Simulation summary

potassium ruthenium bromide K2RuBr6 (C2/m, No. 12), (001) surface, 11.8-Å-thick slab; GGA-PBEsol; surface energy σ: 0.08 J/m²
CaSnP2O8 (C2/c, No. 15); r²SCAN; electric field gradient Vzz at P: -3.30 ×10²¹ V/m²; EFG asymmetry parameter η at the P site: 0.15
lanthanum chromium rhodium arsenide La2CrRh3As4 (P-4m2, No. 115); r²SCAN + SOC; total spin magnetisation (μ₀M_spin): 0.18 T
BaPr2Ti3O10 (Cmcm); HSE (remark: 4f levels left out); calculated direct band gap: 3.68 eV
Hf-Pt-In compound Hf3Pt12In (P4/mmm, No. 123); r²SCAN; density of states at the Fermi level with spin-orbit coupling: 0.30 per eV per atom
Sc-Ag-Al compound Sc6Ag2Al (Immm, No. 71); r²SCAN; Bader partial charge averaged over Sc sites: 1.10 e; Bader partial charge averaged over Ag sites: -2.06 e; Bader partial charge averaged over Al sites: -2.47 e
2H-NbS2 (P63/mmc), Ir substituting for Nb, 1 in 8; r²SCAN+D3(BJ)+SOC (remark: doubtful: it includes the strain energy of another functional's geometry); substitution energy: 1.90 eV
tetragonal barium dioxide (I4/mmm, No. 139); LMBJ; calculated minimum vertical band gap: 4.214 eV
potassium strontium tantalum oxide KSr2TaO5 (Immm, No. 71); r²SCAN; ⟨V_Bader⟩(K): 19.9 Å^3; ⟨V_Bader⟩(Sr): 17.3 Å^3; ⟨V_Bader⟩(Ta): 8.9 Å^3; ⟨V_Bader⟩(O): 15.8 Å^3
niobium nickel boride NbNiB (Cmcm, No. 63); r²SCAN; Tc (μ* = 0.10): 0.11 K; Tc (μ* = 0.16): 0.00 K
silver copper vanadium selenide AgCu2VSe4 (P-42m, No. 111); r²SCAN (remark: signs depend on the cell's orientation); second-harmonic generation coefficient d14: -1.77 pm/V
barium zinc chromium oxide BaZnCr2O8 (R-3, No. 148); r²SCAN shifted to the HSE06 gap; photon energy hν at the 1 per micron onset of direct absorption: 4.15 eV; calculated onset–gap separation (E_onset − E_gap): 0.04 eV; photon energy hν at the 10 per micron onset of direct absorption: 4.15 eV; direct absorption coefficient at 589 nm: 0.00 per μm; ideal PCE at 0.5 μm absorber thickness (direct transitions only): 0.0 %
niobium diselenide–single-layer bismuth oxychloride interface; r²SCAN+rVV10; Wad (unrelaxed): 0.230 J/m²; interfacial spacing: 3.284 Å; contact work function: 5.766 eV; VL shift on addition of the two-dimensional layer: -0.047 eV
ordered Sc0.125Al0.875N (Cm, No. 8); r²SCAN; Raman shift of the strongest line: 765 1/cm; percent of the area under the Raman spectrum due to the strongest band: 9; Raman efficiency of the strongest peak: 17 ×10⁻⁹ per cm per sr; summed Raman efficiency ΣS_i (all peaks): 190 ×10⁻⁹ per cm per sr; mean optical dielectric constant: 4.52
Ti-Nb-Ga compound Ti2NbGa4 (I4/mmm, No. 139); r²SCAN; ρλ along the worst axis: 28.1 ×10⁻¹⁶ Ω m²
lanthanum gallium aluminum germanide La2GaAl2Ge (P-6m2, No. 187); r²SCAN; ΔHf: -0.75 eV atom⁻¹
molybdenum ruthenium platinum silicide Mo2RuPtSi2 (P2_1/c, No. 14), 2/2 superlattice; GGA-PBEsol; density of states N(E) averaged over approximately EF ± 0.4 eV: 0.740 states/eV per atom
σ-Ni2P2O7 (P21/c), (010) surface, 4.9 Å film; GGA-PBEsol (remark: not the ground state); largest atomic spin magnetic moment: 1.562 Bohr magnetons
α-potassium aluminium hydride; r²SCAN; ⟨V_Bader⟩(K): 21.8 Å^3; ⟨V_Bader⟩(Al): 6.1 Å^3; ⟨V_Bader⟩(H): 15.8 Å^3
In0.5625Al0.4375As0.1875Sb0.8125/gallium antimonide heterojunction, coherently strained to (001)-oriented GaSb; HSE06 + SOC; conduction band lineup (GaSb measured from In0.5625Al0.4375As0.1875Sb0.8125): -0.115 eV; valence band lineup (In0.5625Al0.4375As0.1875Sb0.8125 measured from GaSb): -0.158 eV; calculated band gap Eg of In0.5625Al0.4375As0.1875Sb0.8125: 0.862 eV; calculated band gap Eg of GaSb: 0.589 eV
La-Rh-Cu compound La2RhCu2 (C2/m, No. 12); r²SCAN; interband ε2 at 0.5 eV: 72; interband ε2 at 0.75 eV: 44; interband ε2 at 1 eV: 29; interband ε2 at 1.25 eV: 25; interband ε2 at 1.5 eV: 24; interband ε2 at 2 eV: 18
amorphous C45Si26H22N7 at 2.226 g/cm³; r²SCAN+rVV10 (remark: a learned potential made the glass); amorphous limit of thermal conductivity (Cahill–Pohl) at 300 K: 1.6 W/(m·K); Cahill–Pohl κ_min(T → ∞): 2.3 W/(m·K); longitudinal sound velocity: 8.97 km s⁻¹; transverse sound velocity: 5.24 km s⁻¹
HfTeSe (P2_1/m, No. 11); r²SCAN+rVV10; interband ε2 at 3 eV: 4.5; interband ε2 at 5 eV: 9.1
δ-tripotassium hexafluoroaluminate, holes in the valence band; HSE06 + SOC (remark: The holes are so heavy that they may hop rather than move in bands, which the calculation assumes); (S²σ/τ)_max at T = 300 K: 19 ×10¹⁰ W/(m K² s); (S²σ/τ)_max at T = 600 K: 18 ×10¹⁰ W/(m K² s); (S²σ/τ)_max at T = 900 K: 15 ×10¹⁰ W/(m K² s)
yttrium ruthenium oxide Y2RuO6 (P2_1/c, No. 14), calculated at 600 K; r²SCAN; cubic anharmonic force as a percentage of the harmonic force at classical thermal displacements: 23; 4ph percentage of the scattering rate of heat-carrying modes: 10; coherence contribution to lattice thermal conductivity in percent: 26
BaAg2TiF8 (P2/m); r²SCAN; max. polar LO freq.: 644 1/cm
Ca-Au-Bi compound Ca5Au2Bi (I4/mcm, No. 140); r²SCAN; volume scaling exponent of the magnetic moment: -1.14; K: 36.0 GPa
Ba-Ca-Zn compound Ba2Ca3Zn2 (Cmmm, No. 65); r²SCAN; electric field gradient Vzz at Ba: -3.11 ×10²¹ V/m²; EFG asymmetry parameter η at the Ba site: 0.90; Ba NQCC (absolute value): 17.7 MHz; highest nuclear quadrupole resonance frequency of barium: 9.99 MHz; electric field gradient Vzz at Zn: -0.35 ×10²¹ V/m²; EFG asymmetry parameter η at the Zn site: 0.58
C3H3N7O3 (P-1, No. 2), (100) in-plane biaxial strain of +0.8%; r²SCAN+D3(BJ); hole eff. mass (directional harmonic avg.): 4.090 mₑ; E_strain: 0.111 meV/atom; half-trace of the in-plane stress tensor (compression negative): 0.210 GPa
LaCr4Al8 (I4/mmm); r²SCAN; largest magnetic moment from the spin density integrated over an atomic sphere: 3.02 Bohr magnetons; stabilization energy of the best altermagnetic state over the best competing magnetic state: -191 meV per magnetic atom
AuNiAl2 (P3m1); GGA-PBEsol; crystallographic density Dx: 8.772 g cm⁻³; mean nearest-neighbor separation: 2.536 Å; a: 2.863 Å; c-axis lattice parameter: 8.258 Å; average distance from the Al site to the atoms in its nearest-neighbour shell: 2.722 Å
Y-Sc-Ag-Zn compound YScAgZn (F-43m, No. 216); r²SCAN; 400–700 nm absorption cross section per volume of a sphere in water in the small-particle limit: 23 μm²/μm³; 700–1350 nm absorption cross section per volume of a sphere in water in the small-particle limit: 8.8 μm²/μm³